First-principles data

With r2SCAN+U, we obtain for K5Np2F12 in P-1 a formation energy of -3.5 eV per atom.
Calculations on valence-band holes in NiAs-type MgSe with HSE06+SOC yield a Seebeck coefficient at 300 K (doping 1e+18 per cm³) of 529 μV/K, a Seebeck coefficient at 300 K (doping 1e+19 per cm³) of 338 μV/K, a Seebeck coefficient at 300 K (doping 1e+20 per cm³) of 179 μV/K and a Seebeck coefficient at 300 K (doping 1e+21 per cm³) of 54 μV/K.
Calculations on Li2MgCdN2 in R3m with GGA-PBEsol yield an elastic constant C13 of 80.22 GPa, an elastic constant C33 of 146.3 GPa, an elastic constant C44 of 79.47 GPa, a Poisson's ratio (Hill average) of 0.262, a longitudinal speed of sound in a polycrystal of 6.310 km/s and a transverse speed of sound in a polycrystal of 3.586 km/s.
With r2SCAN+rVV10, we obtain for K2LiScP2 in Ibam a quadrupole coupling size (Li) of 0.103 MHz, a highest NQR line (Li) of 0.053 MHz, a field gradient Vzz (Sc) of 3.12 ×10²¹ V/m², a field gradient's asymmetry (Sc) of 0.90, a quadrupole coupling size (Sc) of 16.6 MHz and a highest NQR line (Sc) of 3.24 MHz.
With DD-PBE0, we obtain for a neutral vacancy on the Rb sublattice ($\mathrm{V_{Rb}}$) in Rb$_2$PbTe$_2$ in Ibam (30-atom cell) a net spin moment of the cell of 1 μB and a largest spin moment on one atom of 0.148 μB.
With r²SCAN, we obtain for ScHf$_4$TaGe$_4$ in P4/m a states at the Fermi level of 0.58 per eV per atom.
Calculations on YAB (YAl$_3$(BO$_3$)$_4$) in R32 with r²SCAN yield a band gap's slope at 300 K (by vibrations at a fixed lattice) of -0.56 meV/K, a band gap's zero point shift (by vibrations at a fixed lattice) of -1152 meV and a band gap's shift at 300 K (by vibrations at a fixed lattice) of -1250 meV.
With r2SCAN+rVV10 with HSE06 band edges, we obtain for Al vacancy in Ag2InAlTe4 in I-4 a transition level above valence band (0/-1) of 0.46 eV, a transition level below conduction band (0/-1) of 1.06 eV, a transition level above valence band (-1/-2) of 0.81 eV, a transition level below conduction band (-1/-2) of 0.71 eV, a transition level above valence band (-2/-3) of 1.00 eV and a transition level below conduction band (-2/-3) of 0.52 eV.
With r²SCAN, we obtain for Li$_2$TaNbO$_6$ in R3 a quadrupole coupling size (Nb) of 16.2 MHz and a highest NQR line (Nb) of 2.70 MHz.
With r²SCAN, we obtain for MgZr$_3$Rh$_4$ in R$\bar{3}$m a resistivity times mean free path along worst axis of 11.3 ×10⁻¹⁶ Ω m².
With r²SCAN, we obtain for LaY$_3$Fe$_4$C$_4$ in I4mm an elastic constant C33 of 119.3 GPa, an elastic constant C44 of 33.36 GPa, a Poisson's ratio (Hill average) of 0.275, a longitudinal speed of sound in a polycrystal of 5.183 km/s, a transverse speed of sound in a polycrystal of 2.886 km/s and an elastic Debye temperature of 385.3 K.
With r2SCAN+rVV10, we obtain for the (010) surface of SbPO4 in P21/m (ending in O over SbPO2, from the bulk band edges) a surface ionization energy of 8.3 eV.